According to AM05, Co2MnNiB2 (space group Fmm2) (+2.25% shear strain between [001] and [100]) has a density of states within about 0.2 eV of the Fermi level of 0.993 states/eV per atom, a spin polarisation near the Fermi level of -38.28 % and a largest spin moment on one atom of 2.443 μB.